First-principles data

We ran DFT (r2SCAN) on NbNi8RhAl2 (P4/mmm) and found that its 450 nm reflectance is 59 %, its 550 nm reflectance is 64 %, its 633 nm reflectance is 67 % and its 650 nm reflectance is 67 %.

When Th4N4Cl3F (Cm) is calculated with SCAN+rVV10 (remark: doubtful: it includes the strain energy of another functional's geometry), the enthalpy of formation is -2.58 eV per atom.

We ran DFT (r2SCAN) on Al2(AsO4)(OH)3 (C2/m) and found that its Al 3p PDOS per atom integrated over occupied states is 0.7, its occupied Al 3p band center relative to the valence band maximum is -3.87 eV, its H 1s PDOS per atom integrated over occupied states is 0.3, its occupied H 1s band center relative to the valence band maximum is -5.94 eV, its As 4s PDOS per atom integrated over occupied states is 0.5 and its occupied As 4s band center relative to the valence band maximum is -8.73 eV.

When Hf3Ta2WN6 (P3m1) (+1.5% uniaxial strain along [11-20]) is calculated with DFT (r2SCAN), the optical reflectivity at a wavelength of 589 nm is 40.69 %, the optical constant n at 589 nm is 3.031, the optical extinction coefficient at a wavelength of 589 nm is 2.048, the optical constant n at 193 nm is 2.543 and the optical extinction coefficient at a wavelength of 193 nm is 1.570.